Simulation summary

We ran r²SCAN on BaMgZnSn<sub>2</sub> [No. 119] and found that its plasma frequency ω<sub>p</sub> is 2.23 eV, its Fermi-surface rms average of v<sub>F</sub> is 5.47 ×10⁵ m/s, its figure of merit ρ<sub>0λ</sub> is 57.3 ×10⁻¹⁶ Ω m², its lowest plasma frequency ω<sub>p</sub> is 1.94 eV, its maximum plasma frequency is 2.37 eV and its figure of merit ρλ along the optimal transport axis is 53.3 ×10⁻¹⁶ Ω m².

We ran r2SCAN+rVV10 on RbIn4Br5 [I4/m] and found that its zz component of the Rb electric-field-gradient tensor in its principal axis system is -1.50 ×10²¹ V/m², its η of the EFG at Rb is 0.00, its Rb NQCC (absolute value) is 4.84 MHz, its highest nuclear quadrupole resonance frequency of rubidium is 2.42 MHz, its zz component of the In electric-field-gradient tensor in its principal axis system is -0.93 ×10²¹ V/m² and its η of the EFG at In is 0.21.

We ran r²SCAN on SrMg4AgIn2 [R-3m] and found that its zz component of the In electric-field-gradient tensor in its principal axis system is 11.8 ×10²¹ V/m², its η of the EFG at In is 0.00, its In NQCC (absolute value) is 221 MHz and its highest nuclear quadrupole resonance frequency of indium is 36.8 MHz.

When SrPdTeO6 [P312] is calculated with r²SCAN, the average Bader charge of Sr is 1.72 e, the average Bader charge of Pd is 1.52 e, the average Bader charge of Te is 3.38 e and the average Bader charge of O is -1.10 e.

When KLaS<sub>2</sub> (potassium lanthanum sulfide) [No. 166] (evaluated at temperature T = 300 K) is calculated with r2SCAN+rVV10, the median mean free path of heat carriers is 22 nm, the median v<sub>g</sub> (heat carriers) is 2.3 km/s and the median τ of heat-carrying phonons is 9.5 ps.

When Sr<sub>3</sub>Mn<sub>2</sub>N<sub>4</sub> [No. 52] is calculated with r²SCAN, the spacing between the uppermost valence band and the next one of like spin is 0.11 eV.

When CoPdZrO<sub>6</sub> [No. 149] is calculated with r2SCAN+U, the formation energy is -1.69 eV atom⁻¹.

When Mg<sub>3</sub>NiO<sub>4</sub> [No. 221] (evaluated at temperature T = 600 K) is calculated with r2SCAN+U, the frequency below which phonons contribute 50% of κ<sub>L</sub> is 89 cm^-1 and the frequency below which phonons contribute 90% of κ<sub>L</sub> is 346 cm^-1.